DFT results

Ni3GaTe2 (space group P63/mmc), atomically thin sheet, layer count 1; PBEsol+DMFT; coefficient of the T-linear term in the electronic heat capacity 9.966 mJ/(mol K²)
Gd2OSe2 (space group Pnma); r2SCAN; entropy of lattice vibrations at 50 K 21.5 J/(mol K); entropy of lattice vibrations at 100 K 64.0 J/(mol K); entropy of lattice vibrations at 200 K 129.0 J/(mol K); entropy of lattice vibrations at 298 K 173.0 J/(mol K); entropy of lattice vibrations at 600 K 256.5 J/(mol K); entropy of lattice vibrations at 1000 K 319.5 J/(mol K)
Zr5Fe4Zn (space group P4/mmm); r2SCAN; energy above hull (E_hull) 95 meV per atom; atomisation energy per atom 4.95 eV/atom; density of states at the Fermi level 0.57 per eV per atom; bare electronic specific heat coefficient γ 13.3 mJ/(mol K²); density 7.40 g/cc
Zr6SbN (space group R-3); r2SCAN; energy above hull (E_hull) 92 meV per atom; atomisation energy per atom 5.90 eV/atom; density of states at the Fermi level 0.72 per eV per atom; bare electronic specific heat coefficient γ 13.52 mJ/(mol K²); density 6.93 g/cc; formation energy with SOC -0.714 eV/atom
Pb2ZrO5 (space group P21/c); PET-MAD, harmonic, at constant volume, on a structure that the potential relaxed and DFT didn't; constant-volume heat capacity CV at 298 K (MLIP, harmonic approximation) 165.6 J/(mol K)
CaMg2Bi2 (space group P-3m1); r2SCAN+rVV10; entropy of lattice vibrations at 50 K 32.0 J/(mol K); entropy of lattice vibrations at 100 K 79.5 J/(mol K); entropy of lattice vibrations at 200 K 150.5 J/(mol K); entropy of lattice vibrations at 298 K 197.0 J/(mol K); entropy of lattice vibrations at 600 K 282.0 J/(mol K); entropy of lattice vibrations at 1000 K 345.0 J/(mol K)
Na2CuScF7 (space group Pnma); r2SCAN; entropy of lattice vibrations at 50 K 19 J/(mol K); entropy of lattice vibrations at 100 K 74 J/(mol K); entropy of lattice vibrations at 200 K 187 J/(mol K); entropy of lattice vibrations at 298 K 276 J/(mol K); entropy of lattice vibrations at 600 K 452 J/(mol K); entropy of lattice vibrations at 1000 K 590 J/(mol K)
FeB2 (iron diboride) (space group P21/m), double counting: fixed, bands: pbesol, kelvin: 600; PBEsol+DMFT at 600 K with a fixed double counting; magnetic-ion PDOS normalized to the total DOS at the poorer DMFT gap edge (0 when the gap is absent or determined by a wide band) 0.00 %; electronic heat capacity coefficient by DMFT 8.1 mJ/(mol K²)
CaMg7 (space group P-6m2); r2SCAN; energy above hull (E_hull) 66 meV per atom; atomisation energy per atom 1.74 eV/atom; density of states at the Fermi level 0.45 per eV per atom; bare electronic specific heat coefficient γ 8.48 mJ/(mol K²); density 1.76 g/cc
Ta2Rh3Pt3 (space group Pmmm); r2SCAN; energy above hull (E_hull) 5 meV per atom; atomisation energy per atom 6.89 eV/atom; density of states at the Fermi level 0.48 per eV per atom; bare electronic specific heat coefficient γ 9.04 mJ/(mol K²); density 17.4 g/cc; formation energy with SOC -0.729 eV/atom
Ti2RhIr (space group Fm-3m); r2SCAN; energy above hull (E_hull) 52 meV per atom; atomisation energy per atom 6.33 eV/atom; density of states at the Fermi level 0.90 per eV per atom; bare electronic specific heat coefficient γ 8.48 mJ/(mol K²); density 10.92 g/cc; formation energy with SOC -0.842 eV/atom
TiNbPt6 (space group P4/mmm); r2SCAN; energy above hull (E_hull) 80 meV per atom; atomisation energy per atom 6.39 eV/atom; density of states at the Fermi level 0.75 per eV per atom; bare electronic specific heat coefficient γ 14.16 mJ/(mol K²); density 17.68 g/cc; formation energy with SOC -0.723 eV/atom
non-crystalline HfAlSiOxNy (Hf:Al:Si = 54:23:23, O:N = 50:50); r2SCAN+rVV10 (remark: a learned potential made the glass); vibrational entropy at 300 K 2.06 k_B per atom; energy of zero-point motion 82.4 meV per atom
Gd(NO3)(OH)2 (space group P21); r2SCAN+rVV10; entropy of lattice vibrations at 50 K 11.7 J/(mol K); entropy of lattice vibrations at 100 K 39.6 J/(mol K); entropy of lattice vibrations at 200 K 96.3 J/(mol K); entropy of lattice vibrations at 298 K 144.0 J/(mol K); entropy of lattice vibrations at 600 K 254.7 J/(mol K); entropy of lattice vibrations at 1000 K 351.0 J/(mol K)
Li4CoTeO6 (space group C2); r2SCAN+U, quasi-harmonic to first order, at constant pressure, with the electrons' part, if any; Cp(300 K) from r2SCAN+U 234 J/(mol K)
MgScNO (space group P4/mmm); r2SCAN; 298.15 K entropy 60.72 J/(mol K)